First-principles data

Ta₅N₉H₂ (C2/m) / DFT-r2SCAN / energy released on reaction with solid Cu: 0.00 eV per Cu atom / mass of Cu taken up in step 1 relative to initial sample mass: 0.0 %